Calculated properties

crystal  symmetry  method  result
NaZnSiO3(OH)  P212121  r²SCAN  rms vibrational amplitude of H in the a direction at 298 K 0.150 Å; rms displacement of H along the b axis at 298 K 0.125 Å; rms displacement of H along c at 298 K 0.151 Å; rms vibrational amplitude of Si in the a direction at 298 K 0.082 Å; rms displacement of Si along the b axis at 298 K 0.081 Å; rms displacement of Si along c at 298 K 0.079 Å
Sn2CdMgAs4  I-4, tetragonal  r²SCAN+rVV10  rms displacement of Mg along c at 298 K 0.128 Å; √⟨u_⊥c²⟩ of Mg at 298 K 0.124 Å; rms displacement of Cd along c at 298 K 0.137 Å; √⟨u_⊥c²⟩ of Cd at 298 K 0.131 Å; rms displacement of Sn along c at 298 K 0.103 Å; √⟨u_⊥c²⟩ of Sn at 298 K 0.108 Å
AsPO5  P212121  r²SCAN  rms vibrational amplitude of As in the a direction at 298 K 0.050 Å; rms displacement of As along the b axis at 298 K 0.057 Å; rms displacement of As along c at 298 K 0.055 Å; rms vibrational amplitude of P in the a direction at 298 K 0.054 Å; rms displacement of P along the b axis at 298 K 0.060 Å; rms displacement of P along c at 298 K 0.059 Å
TaRhNiO6  P42nm, tetragonal  r²SCAN+U  rms displacement of Ni along c at 298 K 0.058 Å; √⟨u_⊥c²⟩ of Ni at 298 K 0.065 Å; rms displacement of Rh along c at 298 K 0.053 Å; √⟨u_⊥c²⟩ of Rh at 298 K 0.059 Å; rms displacement of Ta along c at 298 K 0.077 Å; √⟨u_⊥c²⟩ of Ta at 298 K 0.067 Å
Pt3CaO6  Cmmm, orthorhombic  r²SCAN  rms vibrational amplitude of Ca in the a direction at 298 K 0.093 Å; rms displacement of Ca along the b axis at 298 K 0.072 Å; rms displacement of Ca along c at 298 K 0.068 Å; rms vibrational amplitude of Pt in the a direction at 298 K 0.049 Å; rms displacement of Pt along the b axis at 298 K 0.051 Å; rms displacement of Pt along c at 298 K 0.054 Å
SrDy2O4  Pnma  r²SCAN  rms vibrational amplitude of Sr in the a direction at 298 K 0.081 Å; rms displacement of Sr along the b axis at 298 K 0.078 Å; rms displacement of Sr along c at 298 K 0.081 Å; rms vibrational amplitude of Dy in the a direction at 298 K 0.068 Å; rms displacement of Dy along the b axis at 298 K 0.059 Å; rms displacement of Dy along c at 298 K 0.065 Å
BaNbO2N  P4mm  r²SCAN  rms displacement of N along c at 298 K 0.073 Å; √⟨u_⊥c²⟩ of N at 298 K 0.089 Å
SnTi2  P63/mmc, hexagonal  r²SCAN  rms displacement of Ti along c at 298 K 0.080 Å; √⟨u_⊥c²⟩ of Ti at 298 K 0.075 Å; rms displacement of Sn along c at 298 K 0.074 Å; √⟨u_⊥c²⟩ of Sn at 298 K 0.073 Å
La2BaSe4  I-42d, tetragonal  r²SCAN+rVV10  rms displacement of Ba along c at 298 K 0.092 Å; √⟨u_⊥c²⟩ of Ba at 298 K 0.091 Å; rms displacement of La along c at 298 K 0.086 Å; √⟨u_⊥c²⟩ of La at 298 K 0.095 Å; rms displacement of Se along c at 298 K 0.093 Å; √⟨u_⊥c²⟩ of Se at 298 K 0.096 Å
AlMnBaF7  C2/c, monoclinic  r²SCAN+U  rms vibrational amplitude of Ba in the a direction at 298 K 0.097 Å; rms displacement of Ba along the b axis at 298 K 0.097 Å; rms displacement of Ba along c at 298 K 0.101 Å; rms vibrational amplitude of Mn in the a direction at 298 K 0.112 Å; rms displacement of Mn along the b axis at 298 K 0.096 Å; rms displacement of Mn along c at 298 K 0.090 Å
CsZr2(AsO4)3  R-3c  r²SCAN  rms displacement of Cs along c at 298 K 0.090 Å; √⟨u_⊥c²⟩ of Cs at 298 K 0.207 Å; rms displacement of Zr along c at 298 K 0.064 Å; √⟨u_⊥c²⟩ of Zr at 298 K 0.075 Å; rms displacement of As along c at 298 K 0.072 Å; √⟨u_⊥c²⟩ of As at 298 K 0.079 Å
tungsten trichloride (WCl3)  P1, triclinic  r²SCAN+U+rVV10  rms vibrational amplitude of W in the a direction at 298 K 0.116 Å; rms displacement of W along the b axis at 298 K 0.110 Å; rms displacement of W along c at 298 K 0.110 Å; rms vibrational amplitude of Cl in the a direction at 298 K 0.144 Å; rms displacement of Cl along the b axis at 298 K 0.135 Å; rms displacement of Cl along c at 298 K 0.136 Å